[r2SCAN+rVV10] Co-terminated CoSi(111)–Au(111) interface: work of interfacial separation per unit area = 2.53 J/m2, work of adhesion (capped at twice the metal surface energy) = 2.45 J/m2, interfacial spacing d = 1.61 Å
[r2SCAN+rVV10] orthorhombic BaPd(010)/cubic Si(110) (remark: this method failed a lab check: work of separation): interface separation energy = 1.76 J/m2
[r2SCAN+rVV10] β-W(110)/orthorhombic Sr2Ta2O7(010) (remark: this method failed a lab check: work of separation): interface separation energy = 1.81 J/m2
[r2SCAN+rVV10] perovskite LaRhO3(001)/tetragonal AlInP2(112) [zincblende (110)], coincidence cell 2: interface separation energy = 2.26 J/m2, shortest nearest-neighbour distance across the interface = 1.86 Å, interfacial dipole = -0.899 eV
[r2SCAN+rVV10] antiperovskite K3OI(110)/cubic InP(110): interface separation energy = 0.304 J/m2, shortest nearest-neighbour distance across the interface = 3.18 Å, interfacial dipole = -2.33 eV
[r2SCAN+rVV10] AgMg(110) on Ti-ended Ti2SC(0001) (211 MAX structure): work of interfacial separation per unit area = 2.94 J/m2, work of adhesion (capped at twice the metal surface energy) = 2.18 J/m2, contact angle θ = 0 deg, interfacial spacing d = 2.51 Å
[r2SCAN+rVV10] TiO2-terminated BaTiO3(001)–Nb(110) interface (remark: this method failed a lab check: a work of adhesion's change between two substrates): work of interfacial separation per unit area = 3.13 J/m2, work of adhesion (capped at twice the metal surface energy) = 3.13 J/m2, contact angle θ = 74.8 deg
[r2SCAN+rVV10] rhombohedral MgCN2(01-12)/rhombohedral NiTiO3(10-11): interface separation energy = 0.93 J/m2, shortest nearest-neighbour distance across the interface = 2.04 Å, interfacial dipole = -0.96 eV
[r2SCAN+rVV10] P63mc GaN(10-10) on P213 RuSi(100): interface separation energy = 2.09 J/m2, shortest nearest-neighbour distance across the interface = 1.88 Å, interfacial dipole = -0.07 eV
[r2SCAN+rVV10] orthorhombic Co2Si(100)/monoclinic BiO2(111) (remark: this method failed a lab check: work of separation): interface separation energy = 3.92 J/m2
[r2SCAN+rVV10] Fm-3m ZrN(100) on Cc Cu2SiSe3(010) (remark: this method failed a lab check: work of separation): interface separation energy = 1.56 J/m2
[r2SCAN+rVV10] monoclinic Gd3BiO3(100)/trigonal Si3N4(10-10): interface separation energy = 2.23 J/m2, shortest nearest-neighbour distance across the interface = 1.61 Å, interfacial dipole = -0.473 eV
[r2SCAN+rVV10] rhombohedral MgPSe3(0001)/tetragonal SnO2(101): interface separation energy = 0.366 J/m2, shortest nearest-neighbour distance across the interface = 1.66 Å, interfacial dipole = -0.314 eV
[r2SCAN+rVV10] delafossite PtCoO2(01-12)/tetragonal AlInAs2(100) [zincblende (110)] (remark: this method failed a lab check: work of separation): interface separation energy = 1.83 J/m2
[r2SCAN+rVV10] fluorite-type NiSi2(110)/cubic Ca3BiN(110) (remark: this method failed a lab check: work of separation): interface separation energy = 1.07 J/m2
[r2SCAN+rVV10] η′-Cu6Sn5(001)/B2 TbMg(110): interface separation energy = 2.55 J/m2, shortest nearest-neighbour distance across the interface = 2.51 Å, contact potential difference (CPD) = 0.82 eV
[r2SCAN+rVV10] cubic ScPt3(100)/rhombohedral CsGeI3(11-20), coincidence cell 2 (remark: this method failed a lab check: work of separation): interface separation energy = 1.37 J/m2
[r2SCAN+rVV10] Pmmn Cu3Al(001) on P42/nmc Zn3P2(001) (remark: this method failed a lab check: work of separation): interface separation energy = 1.42 J/m2
[r2SCAN+rVV10] cubic NaCl(110)/monoclinic MgV2O6(001): interface separation energy = 0.471 J/m2, shortest nearest-neighbour distance across the interface = 2.27 Å, interfacial dipole = -0.576 eV
[r2SCAN+rVV10] rhombohedral Al2O3(01-12)/tetragonal CuInSe2(101): interface separation energy = 0.459 J/m2, shortest nearest-neighbour distance across the interface = 2.22 Å, interfacial dipole = -0.941 eV
[r2SCAN+rVV10] zinc-blende BeTe(110)/tetragonal ZnGeAs2(110), coincidence cell 4: interface separation work (W_sep) = 0.50 J/m2, smallest atom-to-atom distance between the two slabs = 2.18 Å, interfacial dipole = -0.21 eV
[r2SCAN+rVV10] orthorhombic Nb5B6(010)/fcc Pd(110): interface separation energy = 5.12 J/m2, shortest nearest-neighbour distance across the interface = 2.22 Å, contact potential difference (CPD) = -1.04 eV
[r2SCAN+rVV10] Fm-3m KF(100) on I4/mcm KN3(001): interface separation energy = 0.174 J/m2, shortest nearest-neighbour distance across the interface = 2.84 Å, interfacial dipole = -0.277 eV
[r2SCAN+rVV10] I-43m Pd16S7(110) on Fm-3m Au(110), fit 3: interface separation energy = 2.47 J/m2, shortest nearest-neighbour distance across the interface = 2.58 Å
[r2SCAN+rVV10] tetragonal Mo3B2(201)/cubic HfO2(110) (remark: this method failed a lab check: work of separation): interface separation energy = 2.15 J/m2
[r2SCAN+rVV10] orthorhombic Cu3Ge(100)/cubic ZrB12(111): interface separation energy = 3.28 J/m2, shortest nearest-neighbour distance across the interface = 2.14 Å, contact potential difference (CPD) = -0.46 eV
[r2SCAN+rVV10] orthorhombic SrSn(111)/monoclinic SrAl4O7(110) (remark: this method failed a lab check: work of separation): interface separation energy = 1.46 J/m2
[r2SCAN+rVV10] Pnma CaZrO3(010) on F-43m AlP(110): interface separation energy = 1.61 J/m2, shortest nearest-neighbour distance across the interface = 1.83 Å, interfacial dipole = -1.97 eV
[r2SCAN+rVV10] rhombohedral GeSb2Te4(0001)/orthorhombic RuGa2(010): interface separation energy = 1.11 J/m2, shortest nearest-neighbour distance across the interface = 2.60 Å
[r2SCAN+rVV10] Pm-3m ScAl3(110) on Pca21 ZrO2(110) (remark: this method failed a lab check: work of separation): interface separation energy = 1.72 J/m2
[r2SCAN+rVV10] W-terminated WC(0001)–Au(111) interface: work of interfacial separation per unit area = 4.25 J/m2, work of adhesion (capped at twice the metal surface energy) = 2.45 J/m2, contact angle θ = 0 deg, interfacial spacing d = 2.24 Å
[r2SCAN+rVV10] orthorhombic Ba2ZnAs2(010)/cubic SrTe(100): interface separation energy = 0.763 J/m2, shortest nearest-neighbour distance across the interface = 3.37 Å, interfacial dipole = -0.844 eV